| crystal | symmetry | case | experiment | method | remark | result |
|---|---|---|---|---|---|---|
| hematite (Fe2O3) | - | - | saturation moment per atom = 0.002 μB (α (hematite), in a saturating field, along perpendicular to [111], weak ferromagnetic moment of canted antiferromagnet) | DFT-LDA | in its own antiferromagnetic order | magnetic moment per atom 0.00 μB/atom |
| Sn4Pt3Sr2Ge | P-4m2 | - | - | r2SCAN meta-GGA | - | ħω_p 3.92 eV; root mean square (RMS) electron velocity on the Fermi surface 6.01 ×10⁵ m/s; ρ·λ 20.4 ×10⁻¹⁶ Ω m²; min. plasma freq. 2.28 eV; maximum plasma energy ħω_p 4.53 eV; ρ × λ (best axis) 15.8 ×10⁻¹⁶ Ω m² |
| Eu2SiN3 | Cmce | - | - | r2SCAN meta-GGA | - | N 2p PDOS per atom integrated over occupied states 4.2; centre of gravity of the occupied N 2p states with respect to the Fermi energy -3.16 eV |
| Fe3PaB | Pm-3m | - | - | r2SCAN meta-GGA | - | volume-normalized absorption cross section of a small nanosphere in water (400–700 nm) 7.7 μm²/μm³; volume-normalized absorption cross section of a small nanosphere in water (700–1350 nm) 3.2 μm²/μm³ |
| LiTaF6 | R-3 | S on F's site | - | r2SCAN with HSE06 band edges | further charges may be stable | luminescence band width at 300 K for capture of a hole by the defect with charge -1 0.75 eV |
| Pt2Si | I4/mmm | - | - | PBEsol+SOC | - | resistivity temperature coefficient α at 300 K 0.36 % per K; ρ(77 K) 1.0 μΩ cm; 8 nm wire resistivity at 300 K along the best of three axes 13 μΩ cm; 300 K current-weighted mean free path of conduction electrons 31 nm; Drude lifetime τ_D at T = 300 K 21 fs; electronic heat conductivity λ_e at 300 K by the Wiedemann–Franz–Lorenz law 140 W/m·K |
| Al6Cu5Mn | Immm | - | - | r2SCAN meta-GGA | - | bulk modulus 130 GPa |
| CuNaSe2 | Pnnm | - | - | r2SCAN+rVV10 | - | modulus of rigidity 15 GPa; Young's modulus E 40 GPa |